{"formula": "Ti2O(PO4)2", "sg": "P-1", "case": "electrons", "xc": "HSE06 with spin–orbit coupling", "remark": "The electrons are so heavy that they may hop rather than move in bands, which the calculation assumes", "thermoelectric power at 900 K and a carrier density of 1e+18 cm⁻³ [uV/K]": -886, "thermoelectric power at 900 K and a carrier density of 1e+19 cm⁻³ [uV/K]": -687, "thermoelectric power at 900 K and a carrier density of 1e+20 cm⁻³ [uV/K]": -489, "thermoelectric power at 900 K and a carrier density of 1e+21 cm⁻³ [uV/K]": -292}
{"formula": "NbRhSi", "sg": "Pnma", "case": "hole-type charge carriers", "xc": "r²SCAN with spin–orbit coupling", "remark": "The undoped crystal's own electrons and holes change the coefficient by 10 μV/K or more up to 10²¹ per cm³ at 300 K, up to 10²¹ at 600 K and up to 10²¹ at 900 K, and the second set's often at heavier doping and lower temperature too. Those values hang on the overlap, and on giving electrons and holes the same relaxation time. HSE06 gives these bands no gap", "thermoelectric power at 900 K and a carrier density of 1e+18 cm⁻³ [uV/K]": 6, "thermoelectric power at 900 K and a carrier density of 1e+19 cm⁻³ [uV/K]": 6, "thermoelectric power at 900 K and a carrier density of 1e+20 cm⁻³ [uV/K]": 7, "thermoelectric power at 900 K and a carrier density of 1e+21 cm⁻³ [uV/K]": 19}